Calculated properties

Crystal, Space group, Theory, Remark, Result
Pd3SrO4, Pm-3n, r²SCAN + SOC, "The undoped crystal's own electrons and holes change the coefficient by 10 μV/K or more up to 10²⁰ per cm³ at 300 K, up to 10²¹ at 600 K and up to 10²¹ at 900 K, and the second set's often at heavier doping and lower temperature too. Those values, of which some even have their sign reversed, hang on the overlap, and on giving electrons and holes the same relaxation time. r2SCAN can close a real gap", thermoelectric power of the undoped crystal at 300 K with density-of-states scattering 4 uV/K; thermoelectric power of the undoped crystal at 600 K with density-of-states scattering -46 uV/K; thermoelectric power of the undoped crystal at 900 K with density-of-states scattering -63 uV/K
PbBa, Cmcm, r²SCAN + SOC, "The undoped crystal's own electrons and holes change the coefficient by 10 μV/K or more up to 10²¹ per cm³ at 300 K, up to 10²¹ at 600 K and up to 10²¹ at 900 K, and the second set's often at heavier doping and lower temperature too. Those values, of which some even have their sign reversed, hang on the overlap, and on giving electrons and holes the same relaxation time. r2SCAN can close a real gap. HSE06 gives these bands no gap", thermoelectric power of the undoped crystal at 300 K with density-of-states scattering 5 uV/K; thermoelectric power of the undoped crystal at 600 K with density-of-states scattering 18 uV/K; thermoelectric power of the undoped crystal at 900 K with density-of-states scattering 28 uV/K
wurtz-stannite GaCd2AgSe4, -, r²SCAN + SOC, "The undoped crystal's own electrons and holes change the coefficient by 10 μV/K or more up to 10¹⁸ per cm³ at 900 K, and the second set's often at heavier doping and lower temperature too. Those values hang on the gap, and on giving electrons and holes the same relaxation time. r2SCAN usually makes a gap too narrow. HSE06 gives these bands a gap of 1.46 eV", thermoelectric power of the undoped crystal at 600 K with density-of-states scattering -799 uV/K; thermoelectric power of the undoped crystal at 900 K with density-of-states scattering -522 uV/K
ordered CuIn0.5Al0.5Se2, I-42m, r²SCAN + SOC, "The undoped crystal's own electrons and holes change the coefficient by 10 μV/K or more up to 10¹⁹ per cm³ at 600 K and up to 10¹⁹ at 900 K, and the second set's often at heavier doping and lower temperature too. Those values, of which some even have their sign reversed, hang on the gap, and on giving electrons and holes the same relaxation time. r2SCAN usually makes a gap too narrow. HSE06 gives these bands a gap of 1.14 eV", thermoelectric power of the undoped crystal at 300 K with density-of-states scattering -661 uV/K; thermoelectric power of the undoped crystal at 600 K with density-of-states scattering -311 uV/K; thermoelectric power of the undoped crystal at 900 K with density-of-states scattering -196 uV/K
marcasite RuP2, -, HSE06 + SOC, -, thermoelectric power of the undoped crystal at 600 K with density-of-states scattering 310 uV/K; thermoelectric power of the undoped crystal at 900 K with density-of-states scattering 139 uV/K
C10H8AgN3O2, P2/c, r²SCAN + SOC, "The undoped crystal's own electrons and holes change the coefficient by 10 μV/K or more up to 10¹⁹ per cm³ at 900 K, and the second set's often at heavier doping and lower temperature too. Those values hang on the gap, and on giving electrons and holes the same relaxation time. r2SCAN usually makes a gap too narrow. HSE06 gives these bands a gap of 2.16 eV", thermoelectric power of the undoped crystal at 600 K with density-of-states scattering 381 uV/K; thermoelectric power of the undoped crystal at 900 K with density-of-states scattering 366 uV/K
TiPtO4, I4_1md, r²SCAN + SOC, "The undoped crystal's own electrons and holes change the coefficient by 10 μV/K or more up to 10¹⁹ per cm³ at 900 K, and the second set's often at heavier doping and lower temperature too. Those values hang on the gap, and on giving electrons and holes the same relaxation time. r2SCAN usually makes a gap too narrow. HSE06 gives these bands a gap of 2.34 eV", thermoelectric power of the undoped crystal at 600 K with density-of-states scattering -588 uV/K; thermoelectric power of the undoped crystal at 900 K with density-of-states scattering -412 uV/K
BaSb, P-62m, HSE06 + SOC, -, thermoelectric power of the undoped crystal at 300 K with density-of-states scattering -493 uV/K; thermoelectric power of the undoped crystal at 600 K with density-of-states scattering -271 uV/K; thermoelectric power of the undoped crystal at 900 K with density-of-states scattering -207 uV/K
ordered BaTe0.2Se0.8, Immm, r²SCAN + SOC, -, thermoelectric power of the undoped crystal at 900 K with density-of-states scattering -813 uV/K
GaBa2GeN, P2_1/m, HSE06 + SOC, -, thermoelectric power of the undoped crystal at 300 K with density-of-states scattering 207 uV/K; thermoelectric power of the undoped crystal at 600 K with density-of-states scattering 148 uV/K; thermoelectric power of the undoped crystal at 900 K with density-of-states scattering 117 uV/K
BaAgAuSe2, Cmme, HSE06 + SOC, -, thermoelectric power of the undoped crystal at 600 K with density-of-states scattering 657 uV/K; thermoelectric power of the undoped crystal at 900 K with density-of-states scattering 472 uV/K
Ni2TiMgSb2, I-42d, HSE06 + SOC, -, thermoelectric power of the undoped crystal at 300 K with density-of-states scattering 695 uV/K; thermoelectric power of the undoped crystal at 600 K with density-of-states scattering 328 uV/K; thermoelectric power of the undoped crystal at 900 K with density-of-states scattering 212 uV/K
Bi2OSe2, Cmc21, HSE06 + SOC, -, thermoelectric power of the undoped crystal at 600 K with density-of-states scattering -630 uV/K; thermoelectric power of the undoped crystal at 900 K with density-of-states scattering -433 uV/K
Ba4PdO6, R-3c, r²SCAN + SOC, -, thermoelectric power of the undoped crystal at 900 K with density-of-states scattering 853 uV/K
ZnCd2O3, Imm2, r²SCAN + SOC, "The undoped crystal's own electrons and holes change the coefficient by 10 μV/K or more up to 10¹⁸ per cm³ at 300 K, up to 10²⁰ at 600 K and up to 10²⁰ at 900 K, and the second set's often at heavier doping and lower temperature too. Those values, of which some even have their sign reversed, hang on the gap, and on giving electrons and holes the same relaxation time. r2SCAN usually makes a gap too narrow. HSE06 gives these bands a gap of 1.25 eV", thermoelectric power of the undoped crystal at 300 K with density-of-states scattering -274 uV/K; thermoelectric power of the undoped crystal at 600 K with density-of-states scattering -118 uV/K; thermoelectric power of the undoped crystal at 900 K with density-of-states scattering -80 uV/K
Pt2CuAl, P4/mmm, r²SCAN + SOC, "The undoped crystal's own electrons and holes change the coefficient by 10 μV/K or more up to 10²¹ per cm³ at 300 K, up to 10²¹ at 600 K and up to 10²¹ at 900 K, and the second set's often at heavier doping and lower temperature too. Those values hang on the overlap, and on giving electrons and holes the same relaxation time", thermoelectric power of the undoped crystal at 300 K with density-of-states scattering 6 uV/K; thermoelectric power of the undoped crystal at 600 K with density-of-states scattering 11 uV/K; thermoelectric power of the undoped crystal at 900 K with density-of-states scattering 12 uV/K